Computed values

MnNb$_2$O$_3$ (No. 123) by DFT-PBEsol => mass density 6.92 g/cm3, decomposition energy (negative if stable) 141 meV per atom, DOS at the Fermi level 0.30 per eV per atom
CdIn$_4$As$_4$S (No. 160), electrons in the conduction band by HSE06 + spin-orbit coupling => Seebeck coefficient α for a doping density of 1e+18/cm³ at 900 K -218 uV/K, Seebeck coefficient α for a doping density of 1e+19/cm³ at 900 K -116 uV/K
Sc$_2$Ti$_2$SiGe (No. 74) by DFT-PBEsol => E$_{form}$ -0.76 eV/atom
P63mc AlN(10-10) on C2/c Y2GeO5(20-1) by r2SCAN+rVV10 => interfacial work of separation 1.65 J/m^2, minimum atom–atom distance between film and substrate 1.75 angstrom, interface dipole potential step ΔV 0.26 eV
YRuPd (Imma) by DFT-PBEsol => E$_{form}$ -0.50 eV/atom
ZrAu$_2$ (No. 65) by AM05+SOC => calculated VBM–CBM gap 0.00 eV
suredaite (PbSnS$_3$), (0 0 1)-oriented surface, top layer S, then Pb by r2SCAN+rVV10 => half the trace of the surface stress tensor (tensile positive) 0.0 N/m
Sc$_5$MgAs$_6$ (No. 12) by DFT-r2SCAN => mean imaginary part of the interband dielectric function from 800 to 2500 nm 13